LiNp2Cl11 (Ibam)
functional: r2SCAN+rVV10
NN Np–Cl separation: 2.46 angstrom
NN Li–Cl separation: 2.50 angstrom

inverse spinel copper(II) gallate (P4122, No. 91)
functional: r2SCAN+U
NN Ga–O separation: 1.84 angstrom
NN Cu–O separation: 1.97 angstrom

LiSn3Cl7 (C2221)
functional: r2SCAN+rVV10
NN Li–Cl separation: 2.48 angstrom
NN Sn–Cl separation: 2.57 angstrom

Cs3F5OV (I4mm, No. 107)
functional: r2SCAN+U
NN V–O separation: 1.65 angstrom
NN V–F separation: 1.94 angstrom
NN Cs–F separation: 2.77 angstrom

PbBiVO5 (P-1)
functional: DFT-r2SCAN
NN V–O separation: 1.69 angstrom
NN Bi–O separation: 2.12 angstrom
NN Pb–O separation: 2.40 angstrom

IrKO6Pu (Imma, No. 74)
functional: r2SCAN+U
NN Ir–O separation: 1.89 angstrom
NN Pu–O separation: 2.06 angstrom
NN K–O separation: 2.86 angstrom

RbLuBeSe3 (Cmcm)
functional: r2SCAN+rVV10
NN Be–Se separation: 2.23 angstrom
NN Lu–Se separation: 2.76 angstrom
NN Rb–Se separation: 3.43 angstrom

Fe3GaLa3 (Cmcm, No. 63)
functional: DFT-r2SCAN
NN Fe–Fe separation: 2.48 angstrom
NN Fe–Ga separation: 2.57 angstrom
NN La–Fe separation: 2.97 angstrom

NPtSbSr2 (P4/mmm, No. 123)
functional: r2SCAN+rVV10
NN Pt–N separation: 1.88 angstrom
NN Sr–N separation: 2.84 angstrom
NN Sr–Sb separation: 3.40 angstrom

AgCdF4Na (Imma, No. 74)
functional: DFT-r2SCAN
NN Cd–F separation: 2.19 angstrom
NN Na–F separation: 2.25 angstrom
NN Ag–F separation: 2.28 angstrom

Ag5Cl12In (P-1, No. 2)
functional: r2SCAN+rVV10
NN Ag–Cl separation: 2.47 angstrom
NN In–Cl separation: 2.49 angstrom

Cl6PaSc (C2/m, No. 12)
functional: r2SCAN+rVV10
NN Sc–Cl separation: 2.53 angstrom
NN Pa–Cl separation: 2.70 angstrom